{"compound": "Cr2MnSb3", "space_group": "P6_3/mcm", "method": "DFT (r2SCAN)", "bulk modulus B0 [GPa]": 68}